Computed values

Crystal  Space group  Functional  Result
ScTa₃Nb₅  Imm2, #44  r2SCAN  volume of the unit cell (Z = 2) 333.9 Å³
Nb₆AlGa  Amm2, #38  PBEsol  volume of the conventional unit cell 269.9 Å³; number of atoms in the cell 16; volume per atom 16.87 Å³